Computed values

We ran r2SCAN+rVV10 on hexagonal Ti$_5$Si$_3$(10$\bar{1}$0) grown on zinc-blende ZnTe(110) (remark: this method failed a lab check: work of separation) and found that its work of separation (WoS) is 1.96 J m-2.
When rhombohedral GaF$_3$(01$\bar{1}$2) grown on orthorhombic BiVO$_4$(010) is calculated with r2SCAN+rVV10, the work of separation (WoS) is 1.15 J m-2, the shortest film–substrate distance is 1.96 Å and the dipole potential step across the interface is 2.23 eV.
When orthorhombic Ag$_2$SeO$_4$(011) grown on tetragonal PrOI(001) is calculated with r2SCAN+rVV10, the work of separation (WoS) is 0.37 J m-2, the shortest film–substrate distance is 3.03 Å and the dipole potential step across the interface is 0.59 eV.
We ran r2SCAN+rVV10 on P-3m1 MgBr2(0001) on P63/mmc GaS(0001) and found that its work of separation (WoS) is 0.191 J m-2, its shortest film–substrate distance is 3.57 Å and its dipole potential step across the interface is -0.0333 eV.
We ran r2SCAN+rVV10 on 4H SiC(11$\bar{2}$0) grown on tetragonal Ba$_4$As$_2$O(001) and found that its work of separation (WoS) is 1.37 J m-2, its shortest film–substrate distance is 2.52 Å and its dipole potential step across the interface is 2.45 eV.
We ran r2SCAN+rVV10 on L12 ScRh$_3$(100) grown on tetragonal ZrO$_2$(001) (remark: this method failed a lab check: work of separation) and found that its work of separation (WoS) is 2.34 J m-2.
When orthorhombic InPO$_4$(011) grown on cubic MgSe(100) is calculated with r2SCAN+rVV10, the work of separation (WoS) is 0.997 J m-2, the shortest film–substrate distance is 1.94 Å and the dipole potential step across the interface is 1.38 eV.
We ran r2SCAN+rVV10 on Fd-3m Ge(100) on R-3m KLaTe2(01-12) and found that its work of separation (WoS) is 1.01 J m-2, its shortest film–substrate distance is 2.62 Å and its dipole potential step across the interface is -0.0517 eV.
We ran r2SCAN+rVV10 on fluorite-type PtIn$_2$(111) grown on cubic ZnS(111)B, fit 4 (remark: this method failed a lab check: work of separation) and found that its work of separation (WoS) is 1.21 J m-2.
When chalcopyrite MgGeP$_2$(001) grown on cubic KMgF$_3$(100) is calculated with r2SCAN+rVV10, the work of separation (WoS) is 0.661 J m-2, the shortest film–substrate distance is 1.99 Å and the dipole potential step across the interface is 1.46 eV.
When cubic GaAs(110) grown on cubic CdS(110) is calculated with r2SCAN+rVV10, the interfacial separation energy per unit area is 1.37 J m-2, the shortest cross-interface distance d$_{min}$ is 2.35 Å and the potential energy step across the interfacial dipole layer is -0.05 eV.
When tetragonal W$_2$B(001) grown on cubic SrTiO$_3$(100) is calculated with r2SCAN+rVV10 (remark: this method failed a lab check: work of separation), the work of separation (WoS) is 3.80 J m-2.